DFT results

When the magnesium hydride MgH2 [P-3m1] (temperature: 300) is calculated with Boltzmann equation in PET-MAD, on a structure that the potential relaxed and DFT didn't, the mean lattice thermal conductivity at 300 K by the Boltzmann equation in a learned potential is 15.82 W/(m K), the lattice thermal conductivity in its best direction at 300 K by the Boltzmann equation in a learned potential is 22.77 W/(m K), the lattice thermal conductivity in its worst direction at 300 K by the Boltzmann equation in a learned potential is 1.93 W/(m K), the ratio of the best direction's lattice thermal conductivity to the worst's at 300 K by the Boltzmann equation in a learned potential is 11.81, the mean lattice thermal conductivity with one isotope of each element at 300 K by the Boltzmann equation in a learned potential is 16.39 W/(m K) and the mean width of the phonons, as a share of their frequency, at 300 K by the Boltzmann equation in a learned potential is 5.30 %.